Formula & Symmetry & Case & Method & Remark & Result \\
\hline
CsNiRhF6 & No. 149 & - & r2SCAN+U & - & distance to the convex hull 42 meV atom⁻¹; volumetric mass density 4.21 g/cm3 \\
Y5Cu & No. 123 & - & r2SCAN & - & bare plasma frequency ω_pl 2.18 eV; √⟨v_F²⟩ 2.17 ×10⁵ m/s; ρ_0λ product 24.8 ×10⁻¹⁶ Ω m²; lowest Drude plasma frequency 1.09 eV; highest plasma frequency ω_p in any direction 2.55 eV; product of bulk resistivity and mean free path (ρ_0λ) along the optimal axis 18.4 ×10⁻¹⁶ Ω m² \\
InAsSe3 & Cmc21 & self-trapped electron & r2SCAN+rVV10 & no self-trapped carrier was found & E_trap 0.00 eV \\
rhombohedral BaBiO3 & R-3 & +1.6% uniaxial strain along [0001], other dimensions held & PET-OMat-S (machine-learned potential) & - & E(ε) − E(0) 2.135 meV atom⁻¹; uniaxial stress (tension positive) 2.424 GPa \\
alpha′-CoFe & - & -1.2% biaxial strain in the (110) plane & HSE06 & without LO-TO splitting & ω_max(Γ) 294 cm⁻¹ \\
AuCu8 & - & (101)-oriented film, about 10 Å thick ({311} on the underlying cubic axes), with Ag for the outermost Cu & HSE06 & - & electronic DOS in a window of about ±0.2 eV centered on the Fermi energy 0.233 states/eV per atom \\
Y6PdBr10 & No. 2 & conduction electrons & r2SCAN with spin–orbit coupling & The undoped crystal's own electrons and holes change the coefficient by 10 μV/K or more up to 10¹⁹ per cm³ at 600 K and up to 10²⁰ at 900 K, and the second set's often at heavier doping and lower temperature too. Those values hang on the gap, and on giving electrons and holes the same relaxation time. r2SCAN usually makes a gap too narrow. HSE06 gives these bands a gap of 0.72 eV & peak relaxation-time-normalized power factor at 300 K 11 ×10¹⁰ W/(m K² s); peak relaxation-time-normalized power factor at 600 K 25 ×10¹⁰ W/(m K² s); peak relaxation-time-normalized power factor at 900 K 32 ×10¹⁰ W/(m K² s) \\
TiVW2 & No. 71 & - & r2SCAN & - & bare plasma frequency ω_pl 5.01 eV; √⟨v_F²⟩ 3.93 ×10⁵ m/s; ρ_0λ product 8.47 ×10⁻¹⁶ Ω m²; lowest Drude plasma frequency 3.98 eV; highest plasma frequency ω_p in any direction 5.91 eV; product of bulk resistivity and mean free path (ρ_0λ) along the optimal axis 6.31 ×10⁻¹⁶ Ω m² \\
AuRh2S4 & No. 227 & - & r2SCAN & - & average Bader charge of Au 0.27 e; average Bader charge of Rh 0.61 e; average Bader charge of S -0.37 e \\
Hg2Zn2SSe3 & R3m & - & MACE-MPA-0 (machine-learned potential) & - & frequency of the lowest Γ-point optical mode (negative values denote imaginary frequencies) 18.08 cm⁻¹ \\
SrSnTeO6 (11-20) surface & No. 149 & 5.3 Å film & SCAN+rVV10 & doubtful: it includes the strain energy of another functional's geometry & surface formation energy 1.3 J/m^2 \\
Al2GeSe & No. 122 & antisite selenium on the aluminum sublattice & r2SCAN with HSE06 band edges & further charges may be stable & charge-state transition level (0/−) referenced to the VBM 0.85 eV; charge-state transition level (0/−) under the CBM 0.96 eV \\